HSE06, with the vacuum from r2SCAN+rVV10 gives the (001) surface of BeGa2Se4 (space group P-42m) a surface ionisation energy by HSE06 at the most stable face of 6.80 eV and a surface electron affinity by HSE06 of 4.41 eV.
HSE06, with the vacuum from r2SCAN+rVV10 predicts that AlGaS3 (20-1) (space group C2/m, monoclinic) has a surface ionisation energy by HSE06 at the most stable face of 7.18 eV and a surface electron affinity by HSE06 of 4.54 eV.